First-principles data

According to r2SCAN meta-GGA, Na2Cr2SnSe6 in C2/m has a nearest-neighbour bond length d(Cr–Se) of 2.55 Å, a nearest-neighbour bond length d(Sn–Se) of 2.68 Å and a nearest-neighbour bond length d(Na–Se) of 2.97 Å.